DFT results

## Cr–N-terminated diamond(001) interface
r2SCAN with HSE06 band edges results
remark: this method failed its lab check
electron barrier: 3.51 eV
hole barrier: 1.79 eV